First-principles data

Ba2OI2 (Ibam) by r2SCAN+rVV10 → barium phonon band centre 90 cm⁻¹, oxygen phonon band centre 305 cm⁻¹, iodine phonon band centre 65 cm⁻¹
BiSnBS4 (P2_1) by r2SCAN+rVV10 → bismuth phonon band centre 77 cm⁻¹, tin phonon band centre 87 cm⁻¹, boron phonon band centre 643 cm⁻¹, sulfur phonon band centre 237 cm⁻¹
CaLa2SnO6 (R-3) by DFT (r2SCAN) → calcium phonon band centre 267 cm⁻¹, lanthanum phonon band centre 121 cm⁻¹, tin phonon band centre 218 cm⁻¹, oxygen phonon band centre 375 cm⁻¹
AgInGeS4 (I-4) by r2SCAN+rVV10 → silver phonon band centre 72 cm⁻¹, indium phonon band centre 123 cm⁻¹, germanium phonon band centre 207 cm⁻¹, sulfur phonon band centre 253 cm⁻¹